Simulation summary

formula & space group & case & theory & V_cryst (AIMD, 750 K) [Å³/atom] \\
\hline
ZnInAsTe & R3m, rhombohedral & temperature: 750, phases: crystal & r²SCAN & 29.18 \\